First-principles data

Compound & Space group & Functional & Result \\
\hline
Zr$_2$RhCo & R-3m & DFT (r2SCAN) & cell volume (hexagonal axes, 12 atoms) 206.3 Å³ \\
CoNi$_2$Si$_4$Ge$_2$ & Imm2 & MACE-MPA-0 (machine-learned potential) & volume of the unit cell (Z = 2) 252.9 Å³ \\
InB$_2$N$_2$P & P3m1 & PET-OMAD-S (machine-learned potential) & cell volume V 131.5 Å³; number of atoms in the cell 12 \\
Mg$_3$Si$_2$ & P4/mbm & DFT (r2SCAN) & unit cell volume (Z = 2) 190.2 Å³ \\
cubic MgO$_2$ & - & DFT (r2SCAN) & unit cell volume (Z = 4) 112.4 Å³ \\
KLi$_2$AcBi$_2$ & P-3m1 & DFT (r2SCAN) & unit-cell volume 192.3 Å³; number of formula units Z 1; volume per atom 32.05 Å³ \\
NiTh4N4 & P4/nmm & DFT (r2SCAN) & conventional cell volume (18 atoms) 301.9 Å³ \\
Bi$_3$SbO$_4$Br$_4$ & I4mm & SevenNet-l3i5+D3(BJ) (machine-learned potential) & conventional cell volume (Z = 2) 490.5 Å³ \\